Calculated properties

Crystal	Space group	Case	Method	Remark	Result
tetragonal Cd2 Ni1	I4/mcm, #140	(110) facet, slab: large	RPBE	relaxed again into space group P4/mmm, with a volume 21% larger than its try's	Ead of H using RPBE -0.36 eV
tetragonal Ga2 Hf1 Zn1	P4₂/mmc, #131	(112) facet	RPBE	-	Ead of H using RPBE -0.20 eV
trigonal N2 O1 Ti6	P3̄1m, #162	(21̄1̄1) facet	RPBE	-	Ead of H using RPBE -1.25 eV
Hf2SiSe2	R-3m	(0001) surface	RPBE	-	Ead of H using RPBE 1.02 eV
Ag2CdGeTeSe3	Cm	(010) surface	RPBE	relaxed again to a volume 10% larger than its try's	Ead of H using RPBE 0.46 eV
orthorhombic Ir1 Si1 Zr1	Pnma, #62	(112) facet, slab: large	RPBE	-	Ead of H using RPBE -0.774 eV
tetragonal La1 Pb7	P4/mmm, #123	(001) facet	RPBE	-	Ead of H using RPBE 0.69 eV; E_ads of CO (RPBE) -0.01 eV; DFT-RPBE adsorption energy of atomic hydrogen minus that of CO 0.70 eV